Simulation summary

r2SCAN+rVV10 predicts that SrPt2Bi2 (space group P21/m, no. 11) has a conventional cell volume of 251.9 Å³, a number of atoms in the cell of 10 and a volume per atom of 25.19 Å³.

r2SCAN+U predicts that GdTiSiO5 (space group Pbam, no. 55) has a unit cell volume of 353.0 Å³ and a number of atoms in the cell of 32.

PET-OMAD-S+D3(BJ) (machine-learned potential) predicts that Ga5P2As3 (space group I-4m2, no. 119) has a cell volume of 419.5 Å³, a number of atoms in the cell of 20 and a volume per atom of 20.98 Å³.

r²SCAN predicts that cubic perovskite SrTaO3 (space group Pm-3m, no. 221) has a conventional cell volume of 65.50 Å³ and a number of atoms in the cell of 5.

r²SCAN gives Sr4Al5 (space group P63/mmc, no. 194) a unit cell volume of 517.0 Å³, a number of formula units Z of 2 and a volume per atom of 28.72 Å³.

SevenNet-0 (machine-learned potential) predicts that CoFe (space group R-3m) has a cell volume V (hexagonal axes) of 67.77 Å³ and a number of formula units Z of 3.

PBEsol gives LaPtSb (space group F-43m, no. 216) a unit-cell volume (12 atoms) of 309.3 Å³.

PBE gives rutile niobium dioxide a cell volume of 72.00 Å³ and a number of atoms in the cell of 6.

MACE-MPA-0 (machine-learned potential) predicts that FeCoB2 (space group Pmc21, no. 26) has a unit-cell volume (8 atoms) of 61.88 Å³ and a volume per atom of 7.735 Å³.

PBE gives rock-salt HfN (space group Fm-3m) a conventional cell volume of 93.24 Å³ and a number of atoms in the cell of 8.

SevenNet-l3i5 (machine-learned potential) gives L12 NbZn3 a volume of the conventional unit cell of 61.56 Å³ and a number of atoms in the cell of 4.

PBEsol gives ZnCd4S2Te3 (space group Cm, no. 8) a volume of the conventional unit cell of 579.8 Å³ and a number of formula units Z of 2.